{"formula": "InAg2Mg7", "sg": "P3m1", "xc": "r²SCAN", "energy above hull [meV/atom]": 79, "cohesive energy [eV/atom]": 2.07, "states at Fermi level [per eV per atom]": 0.35, "unenhanced Sommerfeld coefficient [mJ/(mol K²)]": 8.4, "density [g/cm³]": 3.71}
{"formula": "Sr5Ge2N6", "sg": "C2/c", "xc": "r²SCAN", "isochoric heat capacity (50 K) [J/(mol K)]": 66, "isochoric heat capacity (100 K) [J/(mol K)]": 143, "isochoric heat capacity (200 K) [J/(mol K)]": 228, "isochoric heat capacity (298 K) [J/(mol K)]": 268, "isochoric heat capacity (600 K) [J/(mol K)]": 307, "isochoric heat capacity (1000 K) [J/(mol K)]": 317}
{"formula": "Pr5Si3", "sg": "I4/mcm", "xc": "r²SCAN", "energy above hull [meV/atom]": 0.0, "states at Fermi level [per eV per atom]": 0.61, "unenhanced Sommerfeld coefficient [mJ/(mol K²)]": 11.52, "density [g/cm³]": 5.98, "net moment without 4f moments [μB per formula unit]": 0.95}
{"formula": "Ti6C3N2", "sg": "C2/m", "xc": "r²SCAN", "isochoric heat capacity (50 K) [J/(mol K)]": 7, "isochoric heat capacity (100 K) [J/(mol K)]": 48, "isochoric heat capacity (200 K) [J/(mol K)]": 140, "isochoric heat capacity (298 K) [J/(mol K)]": 194, "isochoric heat capacity (600 K) [J/(mol K)]": 249, "isochoric heat capacity (1000 K) [J/(mol K)]": 265}
{"formula": "WCo2Rh", "sg": "Ama2", "xc": "r²SCAN", "energy above hull [meV/atom]": 95, "cohesive energy [eV/atom]": 5.72, "states at Fermi level [per eV per atom]": 0.57, "unenhanced Sommerfeld coefficient [mJ/(mol K²)]": 5.40, "density [g/cm³]": 13.41, "formation energy with spin-orbit coupling [eV/atom]": 0.002}
{"formula": "KCo(HCO2)3", "sg": "C2/c", "xc": "r2SCAN+U", "vibrational entropy (50 K) [J/(mol K)]": 22, "vibrational entropy (100 K) [J/(mol K)]": 78, "vibrational entropy (200 K) [J/(mol K)]": 181, "vibrational entropy (298 K) [J/(mol K)]": 255, "vibrational entropy (600 K) [J/(mol K)]": 414, "vibrational entropy (1000 K) [J/(mol K)]": 559}
{"formula": "zincblende CdTe", "sg": "F-43m", "measured": "heat capacity 49.89 J/(mol K) (298.15 K)", "xc": "r2SCAN+rVV10, quasi-harmonic to first order, at constant pressure, with the electrons' part, if any", "heat capacity at constant pressure at 300 K by r2SCAN [J/(mol K)]": 48.8}
{"formula": "Co3Mo3C", "sg": "Fd-3m", "xc": "r²SCAN", "energy above hull [meV/atom]": 60, "cohesive energy [eV/atom]": 5.52, "states at Fermi level [per eV per atom]": 0.91, "unenhanced Sommerfeld coefficient [mJ/(mol K²)]": 14.98, "density [g/cm³]": 9.38}
{"formula": "ZrScTe", "sg": "P4/nmm", "xc": "r²SCAN", "energy above hull [meV/atom]": 68, "cohesive energy [eV/atom]": 4.82, "states at Fermi level [per eV per atom]": 0.65, "unenhanced Sommerfeld coefficient [mJ/(mol K²)]": 4.59, "density [g/cm³]": 6.40, "formation energy with spin-orbit coupling [eV/atom]": -0.818}
{"formula": "Ni2TaZrGe4", "sg": "P4mm", "xc": "PBEsol+DMFT", "electronic heat capacity coefficient γ [mJ/(mol K²)]": 19.352}
{"formula": "IrO5P", "sg": "C2/c", "xc": "r²SCAN", "energy above hull [meV/atom]": 7, "cohesive energy [eV/atom]": 5.03, "states at Fermi level [per eV per atom]": 0.24, "unenhanced Sommerfeld coefficient [mJ/(mol K²)]": 3.99, "density [g/cm³]": 6.01, "formation energy with spin-orbit coupling [eV/atom]": -1.519}
{"formula": "Au5Zn3", "sg": "Cmmm", "xc": "r²SCAN", "energy above hull [meV/atom]": 11, "cohesive energy [eV/atom]": 2.87, "states at Fermi level [per eV per atom]": 0.25, "unenhanced Sommerfeld coefficient [mJ/(mol K²)]": 4.64, "density [g/cm³]": 15.14, "formation energy with spin-orbit coupling [eV/atom]": -0.190}
{"formula": "Zr2Co2Sn", "case": "(100) film, about 11 Å thick (on the ordered crystal's own axes), with Ir for the outermost Co", "xc": "PBEsol+DMFT", "electronic heat capacity coefficient γ [mJ/(mol K²)]": 8.350}
{"formula": "monoclinic Cu2SiS3", "xc": "r²SCAN", "vibrational entropy (50 K) [J/(mol K)]": 17.4, "vibrational entropy (100 K) [J/(mol K)]": 53.4, "vibrational entropy (200 K) [J/(mol K)]": 118.2, "vibrational entropy (298 K) [J/(mol K)]": 167.4, "vibrational entropy (600 K) [J/(mol K)]": 264.0, "vibrational entropy (1000 K) [J/(mol K)]": 339.0}
{"formula": "AgBa2F8", "sg": "Immm", "xc": "r²SCAN", "isochoric heat capacity (50 K) [J/(mol K)]": 70, "isochoric heat capacity (100 K) [J/(mol K)]": 147, "isochoric heat capacity (200 K) [J/(mol K)]": 219, "isochoric heat capacity (298 K) [J/(mol K)]": 244, "isochoric heat capacity (600 K) [J/(mol K)]": 266, "isochoric heat capacity (1000 K) [J/(mol K)]": 272}
{"formula": "Fe5Ti3P4", "sg": "Pm", "xc": "r²SCAN", "energy above hull [meV/atom]": 27, "cohesive energy [eV/atom]": 5.05, "states at Fermi level [per eV per atom]": 0.42, "unenhanced Sommerfeld coefficient [mJ/(mol K²)]": 12.0, "density [g/cm³]": 6.22}
{"formula": "Y2O2Te", "sg": "I4/mmm", "xc": "PET-OMAD-S (machine-learned potential)", "entropy at 298.15 K [J/(mol K)]": 132.45}
{"formula": "AlB2-type YB2", "sg": "P6/mmm", "xc": "r²SCAN", "specific heat at 300 K [J/(g K)]": 0.502, "electrons part of heat capacity [J/(mol K)]": 0.6}
{"formula": "RbGe3TaO9", "sg": "P-6c2", "xc": "r²SCAN", "vibrational entropy (50 K) [J/(mol K)]": 36, "vibrational entropy (100 K) [J/(mol K)]": 99, "vibrational entropy (200 K) [J/(mol K)]": 214, "vibrational entropy (298 K) [J/(mol K)]": 308, "vibrational entropy (600 K) [J/(mol K)]": 511, "vibrational entropy (1000 K) [J/(mol K)]": 678}
{"formula": "Ta5TiCN5", "sg": "P3m1", "xc": "PBEsol+DMFT", "electronic heat capacity coefficient γ [mJ/(mol K²)]": 13.98}
{"formula": "Ni2TaB2", "sg": "Cmc21", "xc": "r²SCAN", "energy above hull [meV/atom]": 35, "cohesive energy [eV/atom]": 6.47, "states at Fermi level [per eV per atom]": 0.48, "unenhanced Sommerfeld coefficient [mJ/(mol K²)]": 5.65, "density [g/cm³]": 11.01, "formation energy with spin-orbit coupling [eV/atom]": -0.536}
{"formula": "a-HfO2–ZrO2–SrO (60 mol% HfO2, 33 mol% ZrO2, 7 mol% SrO)", "xc": "r2SCAN+rVV10", "remark": "a learned potential made the glass", "vibrational entropy at 300 K [k_B per atom]": 2.44, "zero-point energy [meV/atom]": 66.5}
{"formula": "Y2NiGe6", "sg": "Cmmm", "xc": "r²SCAN", "energy above hull [meV/atom]": 58, "cohesive energy [eV/atom]": 4.53, "states at Fermi level [per eV per atom]": 0.31, "unenhanced Sommerfeld coefficient [mJ/(mol K²)]": 6.57, "density [g/cm³]": 6.45}
{"formula": "Mg3Te2Se", "sg": "Cc", "xc": "r2SCAN+rVV10", "vibrational entropy (50 K) [J/(mol K)]": 34.8, "vibrational entropy (100 K) [J/(mol K)]": 84.0, "vibrational entropy (200 K) [J/(mol K)]": 161.4, "vibrational entropy (298 K) [J/(mol K)]": 215.4, "vibrational entropy (600 K) [J/(mol K)]": 316.2, "vibrational entropy (1000 K) [J/(mol K)]": 391.8}